DFT-PBEsol predicts that CdZn7Te8 (space group R3m) has an electron band mass of 0.08 mₑ.